First-principles data

| Compound | Space group | Case | Method | Remark | Result |
|---|---|---|---|---|---|
| UIr2Zn20 | Fd-3m | - | DFT-r2SCAN | - | mean Bader basin volume (U) 21.4 Å³; mean Bader basin volume (Ir) 19.8 Å³; mean Bader basin volume (Zn) 14.5 Å³ |
| monoclinic GeO5Pb3 | No. 4 | H interstitial, at the defect's most favorable μ limit | r2SCAN with HSE06 band edges | - | formation energy with Fermi level in mid gap 0.48 eV |
| monoclinic HfO8SrV2 | No. 12 | - | DFT-r2SCAN | - | field gradient Vzz (Sr) -6.84 ×10²¹ V/m²; field gradient's asymmetry (Sr) 0.88; quadrupole coupling size (Sr) 50.4 MHz; highest NQR line (Sr) 7.86 MHz; field gradient Vzz (Hf) -9.76 ×10²¹ V/m²; field gradient's asymmetry (Hf) 0.99 |
| tetragonal Co2Ge2La | No. 139 | - | r2SCAN, by a search for non-collinear orders | - | net moment with spins free to turn 0.00 μB per formula unit |
| monoclinic Mo2S2Sb | No. 11 | - | DFT-r2SCAN | - | interband ε2 (0.5 eV) 9.5; interband ε2 (0.75 eV) 11; interband ε2 (1 eV) 9.1; interband ε2 (1.25 eV) 9.8; interband ε2 (1.5 eV) 7.7; interband ε2 (2 eV) 9.5 |
| Si0.65La0.18Ti0.11Zr0.06O1.91 glass | - | - | r2SCAN+rVV10 | a learned potential made the glass | harmonic heat capacity (500 K) 0.707 J/(g K); harmonic heat capacity (600 K) 0.746 J/(g K) |
| triclinic C12H11BrN2O | No. 2 | - | r2SCAN+rVV10 | - | mean Bader basin volume (C) 9.9 Å³; mean Bader basin volume (H) 6.7 Å³; mean Bader basin volume (O) 12.7 Å³; mean Bader basin volume (N) 15.4 Å³; mean Bader basin volume (Br) 36.2 Å³ |
| rhombohedral PZT 60/40 | No. 160 | - | DFT-r2SCAN | - | hole mass (in the ab plane) 0.76 m_e; hole mass (along c) 1.1 m_e |
| monoclinic O12Rh2Y5 | No. 12 | under an applied pressure of 8 GPa | PBEsol+DMFT | - | largest lasting moment of a d shell in the paramagnet 0.842 μB; largest instantaneous moment of a d shell 1.532 μB; mass enhancement of the quasiparticles 2.262 |
| tetragonal Ru4TaY3 | No. 123 | - | DFT-r2SCAN | - | states at the Fermi level 0.35 per eV per atom |
| cubic Cr2TaW | No. 225 | - | DFT-r2SCAN | - | states at the Fermi level per eV per atom of its element (Ta 5d) 0.18; states at the Fermi level per eV per atom of its element (W 5d) 0.23; states at the Fermi level per eV per atom of its element (Cr 3d) 0.77 |
| monoclinic As4HfPd4Ti2 | No. 6 | - | DFT-r2SCAN | - | nearest neighbours (Pd–As) 2.43 Å; nearest neighbours (Ti–As) 2.54 Å; nearest neighbours (Hf–As) 2.72 Å |